DFT results

zinc-blende ZnSe (space group F-43m), at 1.5 GPa | PBEsol | effective mass of electrons: 0.10 m0; vs measured: ZnSe (F-43m) at ambient pressure: electron mass = 0.14 m_e (298 K)
wurtzite ZnO (space group P63mc), +2.4% biaxial strain in the (0001) plane | GLLB-SC | effective mass of electrons: 0.23 m0; vs measured: unstrained ZnO (hexagonal (C6v), P63mc): electron mass = 0.28 m_e (single crystal)
CdAs2 (space group I4_122), external pressure of 0.5 GPa | PBEsol (remark: doubtful: the gap is so narrow that the bands may be inverted) | effective mass of electrons: 0.20 m0; vs measured: CdAs2 (I4122) at ambient pressure: electron mass = 0.2 m_e
alpha-BeI2 | r2SCAN+D3(BJ) | effective mass of electrons: 0.88 m0
zincblende GaP, (001) biaxial strain, ε = -0.8% | PBE | effective mass of electrons: 0.31 m0; vs measured: unstrained GaP (F-43m): electron mass = 0.35 m_e (298 K)
LiYSe2 (space group R-3m) | PBEsol | effective mass of electrons: 0.40 m0
CdInAlO4 (space group R3m) | RPBE | effective mass of electrons: 0.20 m0
Ca2ZnN2 (space group I4/mmm) | PBEsol | effective mass of electrons: 1.21 m0
In2O3 (space group R-3), [0001]–[11-20] shear strain: +3.6% | PBEsol | effective mass of electrons: 0.18 m0; vs measured: unstrained In2O3 (Ia-3): electron mass = 0.3 m_e (crystalline)
ordered Sn0.5Ge0.5S2, two-dimensional (2D) nanosheet | PBE+D3(BJ) | effective mass of electrons: 0.40 m0
MgGeTi2O6 (space group R3) | PBE (remark: doubtful) | effective mass of electrons: 2.51 m0
ordered CuI0.5Cl0.5 (space group I-42d) | r2SCAN+rVV10 | effective mass of electrons: 0.23 m0